1. SiTe2 (space group I-42d, No. 122), electrons: r²SCAN with spin–orbit coupling (remark: The undoped crystal's own electrons and holes change the coefficient by 10 μV/K or more up to 10¹⁸ per cm³ at 900 K, and the second set's often at heavier doping and lower temperature too. Those values hang on the gap, and on giving electrons and holes the same relaxation time. r2SCAN usually makes a gap too narrow. HSE06 gives these bands a gap of 1.35 eV) Seebeck coefficient at 900 K (doping 1e+18 per cm³) -594 μV/K, Seebeck coefficient at 900 K (doping 1e+19 per cm³) -416 μV/K, Seebeck coefficient at 900 K (doping 1e+20 per cm³) -226 μV/K, Seebeck coefficient at 900 K (doping 1e+21 per cm³) -80 μV/K
2. CdCu2SiSeS3 (space group Cm, No. 8), holes: r²SCAN with spin–orbit coupling (remark: The undoped crystal's own electrons and holes change the coefficient by 10 μV/K or more up to 10¹⁸ per cm³ at 900 K, and the second set's often at heavier doping and lower temperature too. Those values hang on the gap, and on giving electrons and holes the same relaxation time. r2SCAN usually makes a gap too narrow. HSE06 gives these bands a gap of 2.08 eV) Seebeck coefficient at 900 K (doping 1e+18 per cm³) 796 μV/K, Seebeck coefficient at 900 K (doping 1e+19 per cm³) 613 μV/K, Seebeck coefficient at 900 K (doping 1e+20 per cm³) 416 μV/K, Seebeck coefficient at 900 K (doping 1e+21 per cm³) 224 μV/K
3. VHgO3 (space group P-1, No. 2), electrons: r²SCAN with spin–orbit coupling Seebeck coefficient at 900 K (doping 1e+18 per cm³) -772 μV/K, Seebeck coefficient at 900 K (doping 1e+19 per cm³) -574 μV/K, Seebeck coefficient at 900 K (doping 1e+20 per cm³) -376 μV/K, Seebeck coefficient at 900 K (doping 1e+21 per cm³) -184 μV/K
4. Ba2Ca2BiSbS (space group I4mm), holes: HSE06 with spin–orbit coupling Seebeck coefficient at 900 K (doping 1e+18 per cm³) 140 μV/K, Seebeck coefficient at 900 K (doping 1e+19 per cm³) 335 μV/K, Seebeck coefficient at 900 K (doping 1e+20 per cm³) 171 μV/K, Seebeck coefficient at 900 K (doping 1e+21 per cm³) 50 μV/K